DFT results

According to r2SCAN+rVV10, KAuTe (space group No. 194) has an energy above hull of 0.0 meV/atom, a cohesive energy of 3.14 eV/atom, a states at Fermi level of 0.019 per eV per atom, an unenhanced Sommerfeld coefficient of 0.15 mJ/(mol K²), a density of 6.63 g/cm³ and a formation energy with spin-orbit coupling of -0.716 eV/atom.
According to r2SCAN meta-GGA, HfIrZn2 (space group No. 59) has an energy above hull of 80 meV/atom, a cohesive energy of 4.66 eV/atom, a states at Fermi level of 0.35 per eV per atom, an unenhanced Sommerfeld coefficient of 3.28 mJ/(mol K²), a density of 13.45 g/cm³ and a formation energy with spin-orbit coupling of -0.551 eV/atom.
At the r2SCAN+rVV10 level, Rb2AgEuCl6 (space group Fm-3m) shows an energy above hull of 33 meV/atom, a cohesive energy of 3.53 eV/atom, a states at Fermi level of 0.36 per eV per atom, an unenhanced Sommerfeld coefficient of 8.5 mJ/(mol K²) and a density of 3.57 g/cm³.
According to r2SCAN meta-GGA, LiCe2NiS5 (space group No. 36) has an energy above hull of 58 meV/atom, a cohesive energy of 4.90 eV/atom, a states at Fermi level of 0.77 per eV per atom, an unenhanced Sommerfeld coefficient of 16.29 mJ/(mol K²) and a density of 4.72 g/cm³.
According to r2SCAN meta-GGA, PuIrSn (space group P-62m) has an energy above hull of 0.0 meV/atom, a cohesive energy of 5.30 eV/atom, a states at Fermi level of 0.70 per eV per atom, an unenhanced Sommerfeld coefficient of 4.95 mJ/(mol K²), a density of 14.32 g/cm³ and a formation energy with spin-orbit coupling of -0.767 eV/atom.
According to r2SCAN meta-GGA, La2RhAgC (space group P4/mmm) has an energy above hull of 87 meV/atom, a cohesive energy of 5.18 eV/atom, a states at Fermi level of 0.38 per eV per atom, an unenhanced Sommerfeld coefficient of 4.55 mJ/(mol K²) and a density of 7.42 g/cm³.
At the r2SCAN meta-GGA level, Y3Ni2Ge3 (space group Cmcm) shows an energy above hull of 0.0 meV/atom, a cohesive energy of 5.04 eV/atom, a states at Fermi level of 0.30 per eV per atom, an unenhanced Sommerfeld coefficient of 5.68 mJ/(mol K²) and a density of 6.58 g/cm³.
At the r2SCAN meta-GGA level, HfRh6Ga (space group P4/mmm) shows an energy above hull of 31 meV/atom, a cohesive energy of 5.77 eV/atom, a states at Fermi level of 0.78 per eV per atom, an unenhanced Sommerfeld coefficient of 14.72 mJ/(mol K²), a density of 12.45 g/cm³ and a formation energy with spin-orbit coupling of -0.541 eV/atom.
According to r2SCAN meta-GGA, LaPd15Bi4 (space group No. 123) has an energy above hull of 33 meV/atom, a cohesive energy of 4.06 eV/atom, a states at Fermi level of 0.53 per eV per atom, an unenhanced Sommerfeld coefficient of 25.2 mJ/(mol K²), a density of 12.19 g/cm³ and a formation energy with spin-orbit coupling of -0.286 eV/atom.
At the r2SCAN meta-GGA level, Ba2AgAu6Sn (space group No. 12) shows an energy above hull of 80 meV/atom, a cohesive energy of 3.56 eV/atom, a states at Fermi level of 0.33 per eV per atom, an unenhanced Sommerfeld coefficient of 7.8 mJ/(mol K²), a density of 10.69 g/cm³ and a formation energy with spin-orbit coupling of -0.476 eV/atom.
According to r2SCAN meta-GGA, Gd5Pt2In4 (space group No. 55) has an energy above hull of 0.0 meV/atom, a cohesive energy of 4.63 eV/atom, a states at Fermi level of 0.51 per eV per atom, an unenhanced Sommerfeld coefficient of 13.3 mJ/(mol K²), a density of 9.93 g/cm³ and a formation energy with spin-orbit coupling of -0.890 eV/atom.
According to r2SCAN meta-GGA, La3Zn8 (space group No. 71) has an energy above hull of 27 meV/atom, a cohesive energy of 2.50 eV/atom, a states at Fermi level of 0.76 per eV per atom, an unenhanced Sommerfeld coefficient of 19.8 mJ/(mol K²) and a density of 6.54 g/cm³.
At the r2SCAN meta-GGA level, HfTe (space group No. 62) shows an energy above hull of 54 meV/atom, a cohesive energy of 5.07 eV/atom, a states at Fermi level of 0.33 per eV per atom, an unenhanced Sommerfeld coefficient of 1.54 mJ/(mol K²), a density of 10.62 g/cm³ and a formation energy with spin-orbit coupling of -0.744 eV/atom.
According to r2SCAN meta-GGA, Co3GaAl2 (space group No. 123) has an energy above hull of 0.0 meV/atom, a cohesive energy of 4.46 eV/atom, a states at Fermi level of 0.20 per eV per atom, an unenhanced Sommerfeld coefficient of 2.82 mJ/(mol K²) and a density of 7.24 g/cm³.
According to r2SCAN meta-GGA, AuRh2Te4 (space group No. 12) has an energy above hull of 110 meV/atom, a cohesive energy of 3.63 eV/atom, a states at Fermi level of 0.36 per eV per atom, an unenhanced Sommerfeld coefficient of 5.95 mJ/(mol K²), a density of 8.91 g/cm³ and a formation energy with spin-orbit coupling of -0.284 eV/atom.
According to r2SCAN meta-GGA, CaPdGe2 (space group No. 71) has an energy above hull of 29 meV/atom, a cohesive energy of 4.13 eV/atom, a states at Fermi level of 0.34 per eV per atom, an unenhanced Sommerfeld coefficient of 3.24 mJ/(mol K²) and a density of 6.12 g/cm³.